Calculated properties

formula; space group; method; result
LaFe2Ga3; No. 63; DFT-r2SCAN; "mean Bader charge (La) 1.41 e; mean Bader charge (Fe) -0.10 e; mean Bader charge (Ga) -0.41 e"
BaAuIn6; No. 123; DFT-r2SCAN; "mean Bader charge (Ba) 1.25 e; mean Bader charge (Au) -1.05 e; mean Bader charge (In) -0.03 e"